DFT results

Q: What does r2SCAN+rVV10 give for monoclinic Ba₂CeAg₂S₅ (space group #12)?
A: The E_above_hull is 0.0 meV/atom, the cohesion energy is 4.75 eV per atom and the density is 5.21 g cm⁻³.

Task: estimate the DFT (r2SCAN) result for orthorhombic CaAl₂S₄ (space group #62) (at 600 K).
Answer: median mean free path of heat-carrying phonons 15 nm, median group velocity of heat-carrying phonons 3.2 km s⁻¹ and median relaxation time of heat-carrying phonons 4.5 ps

Q: What does hybrid DFT (HSE06) give for the Zn_Ga–V_Ga complex in monoclinic InGaZnO₄ (space group #10) (an ordered alloy) (remark: Zn_Ga–v_Ga(-4) may not be converged; v_Ga can rearrange into a lower defect)?
A: The association energy (> 0 is attractive) for Zn_Ga′ + V_Ga′′′ ⇌ (Zn_Ga-V_Ga)′′′′ is -1.22 eV.

Q: What does DFT (r2SCAN) give for hexagonal La₃ZnAlS₇ (space group #173) (at 300 K)?
A: The cubic force at classical thermal amplitudes (% of harmonic) is 18, the percent 4-phonon contribution to τ⁻¹ of heat-carrying phonons is 8 and the wave-like tunneling share of κL in percent is 11.

Task: estimate the DFT (r2SCAN) result for trigonal BaSrZn₂SnSi (space group #156).
Answer: shear modulus 32.1 GPa, Young modulus 78.1 GPa, ν 0.22, density 5.02 g cm⁻³, bulk modulus −V(∂P/∂V) 44.7 GPa and elastic anisotropy (universal index) 0.28

Task: estimate the r2SCAN+U result for the (001) surface of monoclinic Fe₄O(PO₄)₂ (space group #14) (O termination above half a plane of Fe₂O₆ and FeP).
Answer: surface energy σ 0.73 J/m²

Q: What does MGGAC give for tetragonal MnNiZn₆ (space group #139) (at 12 GPa)?
A: The calculated band gap Eg is 0.00 eV.

Q: What does r2SCAN + spin-orbit coupling give for Y3WB7 (space group Cmcm) (remark: The undoped crystal's own electrons and holes change the coefficient by 10 μV/K or more up to 10²¹ per cm³ at 300 K, up to 10²¹ at 600 K and up to 10²¹ at 900 K, and the second set's often at heavier doping and lower temperature too. Those values, of which some even have their sign reversed, hang on the overlap, and on giving electrons and holes the same relaxation time. r2SCAN can close a real gap. HSE06 gives these bands no gap)?
A: The Seebeck tensor component Saa at room temperature without doping is -19 μV/K, the Seebeck tensor component Saa at 600 K without doping is -7 μV/K, the Seebeck tensor component Saa at 900 K without doping is -7 μV/K, the intrinsic Seebeck coefficient along the b axis at room temperature is -15 μV/K, the intrinsic Seebeck coefficient along the b axis at 600 K is -7 μV/K and the intrinsic Seebeck coefficient along the b axis at 900 K is -11 μV/K.

Q: What does r2SCAN+U give for triclinic Cr₃Ti(PO₄)₆ (space group #1)?
A: The elastic stiffness constant C11 is 130 GPa, the elastic stiffness constant C12 is 10.5 GPa, the elastic stiffness constant C13 is 41.7 GPa, the elastic stiffness constant C22 is 125 GPa, the elastic stiffness constant C23 is 42.9 GPa and the elastic stiffness constant C33 is 91.4 GPa.

Q: What does DFT-PBEsol give for the (10-11) surface of hexagonal ZrCo₆Si₆ (space group #191) (11.0 Å film)?
A: The work function is 5.01 eV.

Task: estimate the GW (G0W0@PBE) result for monoclinic C₈H₈N₂O₂ (space group #15).
Answer: calculated direct band gap 4.297 eV

Q: What does HSE06 + spin-orbit coupling give for monoclinic Sr₄Bi₂O (space group #11)?
A: The undoped conductivity σ divided by scattering time τ at room temperature is 0.035 ×10¹⁸ per Ω m s, the undoped conductivity σ divided by scattering time τ at 600 K is 0.37 ×10¹⁸ per Ω m s and the undoped conductivity σ divided by scattering time τ at 900 K is 1.1 ×10¹⁸ per Ω m s.

Q: What does r2SCAN+rVV10 give for orthorhombic Cs₂Li₂NbTe₄ (space group #21)?
A: The DOS at EF with SOC is 0.21 per eV per atom.

Q: What does hybrid DFT (HSE06) give for monoclinic Ag₃F₈ (space group #14)?
A: The high-frequency dielectric constant ε∞ is 3.43, the optical refractive index is 1.85, the optical anisotropy Δn is 0.476, the reflectivity below the band gap is 0.089 and the electronic polarisability is 16.0 Å³ per formula unit.

Q: What does r2SCAN+rVV10 give for C8H20AgBiI5N (space group P-1)?
A: The density of states effective mass for electrons is 4.8 m₀, the effective density of states for electrons at room temperature is 2.6e+20 per cm³, the CB1–CB2 separation is 0.00 eV, the effective mass of holes is 3.7 m₀, the density-of-states mass md* for holes is 4.0 m₀ and the effective density of states at the valence band edge at room temperature is 2e+20 per cm³.

Q: What does DFT (r2SCAN) give for corundum-type Mg₄Ta₂O₉?
A: The largest principal value of the lattice thermal conductivity tensor at room temperature calculated with the r²SCAN functional is 8.50 W/(m·K).

Q: What does r2SCAN+rVV10 give for non-crystalline Al–Ti–O (34.4 at.% Al, 4.7 at.% Ti and 60.9 at.% O) (remark: a learned potential made the glass)?
A: The optical dielectric constant is 3.14 and the relative permittivity εr (static) is 10.5.

Q: What does r2SCAN+rVV10 with HSE06 band edges give for trigonal MgBr₂(0001)/rhombohedral LiRhO₂(0001)?
A: The valence band offset Ev(MgBr₂) − Ev(LiRhO₂) is -4.01 eV and the conduction band offset Ec(MgBr₂) − Ec(LiRhO₂) is -1.94 eV.

Task: estimate the r2SCAN+rVV10 result for a neutral Cd vacancy in HgCd2Se3 (space group Cc) (site 4a at 0.5 0.08 0.5, Cd-rich).
Answer: formation energy E_f 3.12 eV

Q: What does HSE06 + spin-orbit coupling give for holes in the valence band of tetragonal Ag₃InAl₂Se₆ (space group #82)?
A: The max. power factor/τ (T = 300 K) is 6.7 ×10¹⁰ W/(m K² s), the max. power factor/τ (T = 600 K) is 16 ×10¹⁰ W/(m K² s) and the max. power factor/τ (T = 900 K) is 22 ×10¹⁰ W/(m K² s).

Q: What does DFT (r2SCAN) give for tetragonal Mg₆Rh₂Ag (space group #136)?
A: The N_4d(EF) of Rh in states/(eV·Rh atom) is 0.52 and the N_4d(EF) of Ag in states/(eV·Ag atom) is 0.030.

Task: estimate the r2SCAN + spin-orbit coupling result for trigonal BaRhAsO₆ (space group #149).
Answer: orbital moment per O atom for M ∥ [−0.02 0 1] 0.005 μB

Q: What does r2SCAN+rVV10 give for orthorhombic Ba₃CaSe₄ (space group #65)?
A: The B0 is 43 GPa.

Task: estimate the MACE-MPA-0 (machine-learned potential) result for monoclinic Ta₂Mo₂CN₃ (space group #6).
Answer: lowest zone-centre optic mode frequency (negative when imaginary) 127.9 cm-1